Calculated properties

PdSm₂BaO₅ [#127], evaluated at temperature T = 300 K by r2SCAN meta-GGA → lattice contribution to the thermal conductivity 3.2 W/m-K, phonon thermal conductivity of the isotopically pure crystal 3.3 W/m-K, phonon thermal conductivity κ_ph in grains of size 100 nm 2.6 W/m-K, thermal diffusivity of the lattice 1.3 mm²/s, isochoric heat capacity Cv 2.40 MJ/(m³ K), heat-capacity-weighted anharmonic linewidth-to-frequency ratio in percent 2.8
CaY2Si2S8 [Cc] by r²SCAN shifted to the HSE06 gap → n (E ∥ b, λ = 589 nm) 2.37, refractive index at 589 nm in a direction 7° from the a axis 2.38, refractive index (589 nm, nearly ⊥ ab plane) 2.42
molybdenum hemicarbide [#162], dilute limit of Al doping by r2SCAN meta-GGA (remark: it replaces Mo) → ΔH_sol at saturation 1.08 eV, volume change -1.3 Å³ per solute atom
Rb2KAlCl6 [Fm-3m] by r²SCAN+rVV10 → principal EFG component V_zz at the Rb site 0.00 ×10²¹ V/m², principal EFG component V_zz at the K site 0.00 ×10²¹ V/m², principal EFG component V_zz at the Al site 0.00 ×10²¹ V/m², principal EFG component V_zz at the Cl site 9.47 ×10²¹ V/m², asymmetry parameter of the electric field gradient at Cl 0.00, absolute value of eQV_zz/h at the chlorine nucleus 18.7 MHz
UBaSi₂O₈ [#63] by r2SCAN meta-GGA → Si 3p orbital occupancy per atom 0.9, Si 3p-band center vs. VBM (occupied states) -4.37 eV, O 2p orbital occupancy per atom 4.9, O 2p-band center vs. VBM (occupied states) -2.33 eV
AgCuBa₆ [#163] by r2SCAN meta-GGA → B_0 11 GPa
Sn₃Ti₂Sc₄C₃ [#15] by r2SCAN meta-GGA → heat of formation -0.80 eV/atom
MnFeSi [P-62m] by r2SCAN meta-GGA → density of states within about 0.2 eV of the Fermi energy 0.552 states/eV per atom, spin polarization P close to the Fermi level -55.22 %, VRH shear modulus G 85.81 GPa, aggregate Young's modulus Y (VRH) 219.0 GPa, elastic stiffness c11 292.6 GPa, elastic stiffness c12 96.53 GPa